Simulation summary

1. FeV(PO4)2F2 (P-1): r²SCAN+U ΔH$_{f}$ -2.37 eV per atom